DFT results

When RbRh(SO4)2 (space group C2/m, monoclinic) is calculated with r2SCAN, the energy above hull is 0.0 meV/atom, the cohesive energy is 4.39 eV/atom and the density is 3.73 g/cm³.
We ran r2SCAN+U on CaY2VO6 (space group P1, triclinic) and found that its energy above hull is 104 meV/atom and its density is 4.66 g/cm³.
When Na4Li5(BO3)3 (space group C2/c, monoclinic) is calculated with r2SCAN, the energy above hull is 0.0 meV/atom, the cohesive energy is 4.99 eV/atom and the density is 2.41 g/cm³. When it is measured, the density is 2.37 g/cm³ (single crystal, directly measured density).
When C24H28N4O4 (space group P-1, triclinic) is calculated with r2SCAN+rVV10, the energy above hull is 297 meV/atom, the cohesive energy is 4.74 eV/atom and the density is 1.42 g/cm³.
We ran r2SCAN on NaGd2TaO6 (space group P21/c, monoclinic) and found that its energy above hull is 23 meV/atom, its cohesive energy is 6.72 eV/atom, its density is 7.87 g/cm³ and its formation energy with spin-orbit coupling is -3.311 eV/atom.
We ran r2SCAN+rVV10 on Fr2NpCl6 (space group P-3m1) and found that its energy above hull is 0.0 meV/atom, its density is 5.06 g/cm³ and its formation energy with spin-orbit coupling is -2.370 eV/atom.
When C12H10MnN4O10 (space group C2/c) is calculated with r2SCAN+rVV10, the energy above hull is 192 meV/atom, the cohesive energy is 5.15 eV/atom and the density is 2.05 g/cm³.
We ran r2SCAN+U+rVV10 on K2CuVCl6 (space group C2, monoclinic) and found that its energy above hull is 21 meV/atom and its density is 2.89 g/cm³.
We ran r2SCAN on LiAsSe2 (space group P1, triclinic) and found that its energy above hull is 12 meV/atom, its cohesive energy is 3.00 eV/atom and its density is 4.43 g/cm³.
When K2AgVS4 (space group Fddd, orthorhombic) is calculated with r2SCAN+rVV10, the energy above hull is 0.0 meV/atom, the cohesive energy is 3.89 eV/atom and the density is 2.99 g/cm³.
When EuAg2SiS4 (space group I222) is calculated with r2SCAN, the energy above hull is 0.0 meV/atom, the cohesive energy is 4.05 eV/atom and the density is 5.03 g/cm³.
When LiYbAlCl6 (space group P-31c, trigonal) is calculated with r2SCAN, the energy above hull is 58 meV/atom, the cohesive energy is 3.77 eV/atom, the density is 3.46 g/cm³ and the formation energy with spin-orbit coupling is -2.091 eV/atom.
When TbCu(SO4)(OH)3 (space group Pnma) is calculated with r2SCAN (remark: 4f levels left out), the energy above hull is 2 meV/atom, the density is 4.46 g/cm³ and the net moment without 4f moments is 1 μB per formula unit.
When Ca2SiF8 (space group C2/m, monoclinic) is calculated with r2SCAN, the energy above hull is 16 meV/atom, the cohesive energy is 5.33 eV/atom and the density is 3.21 g/cm³.
When KSrScBr6 (space group P-31c, trigonal) is calculated with r2SCAN+rVV10, the energy above hull is 36 meV/atom, the cohesive energy is 3.87 eV/atom and the density is 3.42 g/cm³.
We ran r2SCAN+rVV10 on TmYH2Br4 (space group P-6m2, hexagonal) (remark: 4f levels left out) and found that its energy above hull is 2 meV/atom and its density is 5.57 g/cm³.
When NaTlNpBr6 (space group P-31c, trigonal) is calculated with r2SCAN+U, the energy above hull is 8 meV/atom and the density is 4.65 g/cm³.
When K2Y2NpSe6 (space group C2/m, monoclinic) is calculated with r2SCAN+rVV10, the energy above hull is 22 meV/atom, the cohesive energy is 4.80 eV/atom, the density is 4.70 g/cm³ and the formation energy with spin-orbit coupling is -1.920 eV/atom.
We ran r2SCAN+rVV10 on Hg3NpSe2Cl6 (space group C2/m, monoclinic) and found that its energy above hull is 37 meV/atom, its cohesive energy is 2.92 eV/atom, its density is 5.90 g/cm³ and its formation energy with spin-orbit coupling is -1.218 eV/atom.
We ran r2SCAN on Rb3Pa3UN8 (space group R-3m) and found that its energy above hull is 27 meV/atom, its cohesive energy is 5.73 eV/atom, its density is 7.24 g/cm³ and its formation energy with spin-orbit coupling is -1.418 eV/atom.
We ran r2SCAN+rVV10 on BaIn2Se4 (space group I422, tetragonal) and found that its energy above hull is 28 meV/atom, its cohesive energy is 3.84 eV/atom and its density is 5.23 g/cm³.
When C14H10N2O4W (space group C2/c, monoclinic) is calculated with r2SCAN+rVV10, the energy above hull is 323 meV/atom, the cohesive energy is 5.40 eV/atom, the density is 2.23 g/cm³ and the formation energy with spin-orbit coupling is -0.217 eV/atom.
We ran r2SCAN+rVV10 on RbAgZrBr6 (space group P-31c, trigonal) and found that its energy above hull is 54 meV/atom, its cohesive energy is 3.51 eV/atom and its density is 4.01 g/cm³.
When calcium zirconium oxide (CaZrO3) (space group I4/mcm, tetragonal) is calculated with r2SCAN, the energy above hull is 73 meV/atom, the cohesive energy is 6.78 eV/atom and the density is 4.52 g/cm³. As measured, CaZrO3 (perovskite type, Pnma) has a density of 4.621 g/cm³ (X-ray cell volume).
We ran r2SCAN+U on Ca2Fe7O11 (space group C2/m, monoclinic) and found that its energy above hull is 13 meV/atom and its density is 5.03 g/cm³.
We ran r2SCAN+U on AgCr(SO4)2 (space group C2/m) and found that its energy above hull is 0.0 meV/atom and its density is 3.91 g/cm³.
When C14H8MnN8 (space group C2/c, monoclinic) is calculated with r2SCAN+rVV10, the energy above hull is 252 meV/atom, the cohesive energy is 5.37 eV/atom and the density is 1.62 g/cm³.
We ran r2SCAN+rVV10 on NaPbSI (space group R3m, rhombohedral) and found that its energy above hull is 48 meV/atom, its cohesive energy is 3.22 eV/atom, its density is 5.53 g/cm³ and its formation energy with spin-orbit coupling is -0.959 eV/atom.
We ran r2SCAN+rVV10 on Cs3AtCl2 (space group P-3m1, trigonal) and found that its energy above hull is 51 meV/atom, its density is 4.02 g/cm³ and its formation energy with spin-orbit coupling is -2.011 eV/atom.
We ran r2SCAN on Yb4Zr3O12 (space group P1, triclinic) and found that its energy above hull is 0.0 meV/atom, its cohesive energy is 6.74 eV/atom, its density is 7.96 g/cm³ and its formation energy with spin-orbit coupling is -3.646 eV/atom.
When LiGdP2S6 (space group P-1, triclinic) is calculated with r2SCAN, the energy above hull is 0.0 meV/atom, the cohesive energy is 4.07 eV/atom and the density is 3.10 g/cm³.
We ran r2SCAN on Ra3Ge2B6O16 (space group P-1, triclinic) and found that its energy above hull is 0.0 meV/atom, its cohesive energy is 6.16 eV/atom, its density is 5.67 g/cm³ and its formation energy with spin-orbit coupling is -2.651 eV/atom.